B1 yttrium nitride, -1% uniaxial strain along [001]
functional: HSE
mass per unit volume: 5.910 g/cm^3
average nearest-neighbor distance: 2.416 Å
minimum first-shell coordination distance d_min of Y: 2.416 Å
maximum first-shell bond length around yttrium: 2.446 Å
average lateral strain: 0.217 %
experiment: unstrained YN (cubic, Fm-3m): density = 5.9 g/cm³ (theoretical density)

NbNi2Ir (Pmmn)
functional: r²SCAN
mass per unit volume: 12.78 g/cm^3
energy relative to competing phases: 28 meV atom⁻¹
cohesion energy: 6.12 eV atom⁻¹
N(EF): 0.40 per eV per atom

amorphous Ge11Si23Te66
functional: r²SCAN+rVV10
remark: a learned potential made the glass
mass density ρm: 4.646 g/cm^3
modulus of elasticity in tension: 17.713 GPa
average CN: 2.683
average distance between bonded atoms: 2.569 Å
formation energy E_f: 0.033 eV atom⁻¹

Li2CoN (P6/mmm)
functional: r²SCAN
mass per unit volume: 3.33 g/cm^3
energy relative to competing phases: 18 meV atom⁻¹
cohesion energy: 3.51 eV atom⁻¹
N(EF): 0.09 per eV per atom

VBO4 (I-4)
functional: r²SCAN
mass per unit volume: 2.48 g/cm^3
energy relative to competing phases: 15 meV atom⁻¹
cohesion energy: 6.19 eV atom⁻¹

Y3O (R-3c)
functional: r²SCAN
mass per unit volume: 5.03 g/cm^3
energy relative to competing phases: 99 meV atom⁻¹
cohesion energy: 5.32 eV atom⁻¹
N(EF): 0.81 per eV per atom

TiMoCo3Pt3 (P-4m2)
functional: GGA-PBEsol
mass per unit volume: 14.20 g/cm^3
average nearest-neighbor distance: 2.615 Å
a: 3.737 Å
c: 7.585 Å
average nearest-neighbor distance at the 12-coordinate Pt site: 2.660 Å

Ni6Si2B (P-62m)
functional: r²SCAN
mass per unit volume: 7.73 g/cm^3
energy relative to competing phases: -16 meV atom⁻¹
cohesion energy: 5.29 eV atom⁻¹
N(EF): 0.41 per eV per atom

Li2PbSnBi6 (R3m)
functional: r²SCAN+rVV10
mass per unit volume: 8.46 g/cm^3
energy relative to competing phases: 44 meV atom⁻¹
cohesion energy: 2.63 eV atom⁻¹
N(EF): 0.074 per eV per atom

amorphous Fe45B29W14Mn12
functional: r²SCAN
remark: a learned potential made the glass
dens.: 9.41 g/cm^3

Pd3AgH4 (Pbam)
functional: r²SCAN
mass per unit volume: 9.21 g/cm^3
cohesion energy: 3.13 eV atom⁻¹
N(EF): 0.133 per eV per atom

amorphous 69.9SiO2·20.5La2O3·9.6TiO2
functional: a learned potential
ρ_mass: 3.827 g/cm^3
number density n: 67.514 atoms/nm³
average coordination number of the cations: 5.144

chalcopyrite ZnGeP2 (I-42d)
functional: r²SCAN+rVV10
mass per unit volume: 4.21 g/cm^3
energy relative to competing phases: -46 meV atom⁻¹
cohesion energy: 3.49 eV atom⁻¹
experiment: density = 4.17 g/cm³ (chalcopyrite)

Sr2Hf2Ta4N9 (C2/m)
functional: r²SCAN
mass per unit volume: 10.31 g/cm^3
energy relative to competing phases: 97 meV atom⁻¹
cohesion energy: 6.78 eV atom⁻¹
N(EF): 0.24 per eV per atom

Y15CuTi15MoO56 (C2)
functional: r²SCAN
mass per unit volume: 5.01 g/cm^3
energy relative to competing phases: 17 meV atom⁻¹
cohesion energy: 6.94 eV atom⁻¹

Al3O5 (C2/m)
functional: r²SCAN
mass per unit volume: 3.23 g/cm^3
energy relative to competing phases: 102 meV atom⁻¹
cohesion energy: 6.12 eV atom⁻¹